Compound, Space group, Functional, Calculated absorption onset energy minus bandgap [eV], Lowest photon energy with direct absorption coefficient α_dir ≥ 10 μm⁻¹ [eV], Direct absorption coefficient at 589 nm [per μm], Theoretical maximum power conversion efficiency of a 0.5 μm thick solar cell from direct absorption [%]
Ra2PoO4, I4/mmm, r²SCAN shifted to the HSE06 gap, 0.00, 2.69, 9.2, 30.5
La2GeTe, "R3m, #160", r²SCAN+rVV10 shifted to the HSE06 gap, 0.00, 0.90, 25, 3.5
BiSnS2Cl, C2/m, r²SCAN+rVV10 shifted to the HSE06 gap, 0.26, 1.87, 22, 24.8
GaPSe4, "P-42c, #112", r²SCAN+rVV10 shifted to the HSE06 gap, 0.59, 3.08, 0.00, 5.3
LiCdTeI, "R3m, #160", r²SCAN+rVV10 shifted to the HSE06 gap, 0.02, 2.95, 0.00, 15.4
Mn2PuO6, "Pnnm, #58", r²SCAN+U shifted to the HSE06 gap, 0.00, 1.30, 15, 32.9
KIn2PuI6, "R3, #146", r²SCAN+rVV10 shifted to the HSE06 gap, 0.22, 4.17, 0.31, 14.1
Al2AsP, P-4m2, r²SCAN shifted to the HSE06 gap, 1.68, 3.97, 0.00, 1.4
CsTl2WCl8, "P2/m, #10", r²SCAN+U+rVV10 shifted to the HSE06 gap, 0.04, 1.55, 7.1, 31.6
LiAgHgI4, "I-4, #82", r²SCAN shifted to the HSE06 gap + SOC, 0.02, 3.06, 0.00, 13.8
KPbCuCl6, "C2, #5", r²SCAN+rVV10 shifted to the HSE06 gap, 0.14, 1.01, 5.7, 15.4
RaPd2S4, "P21/m, #11", r²SCAN shifted to the HSE06 gap, 0.27, 2.44, 1.4, 17.4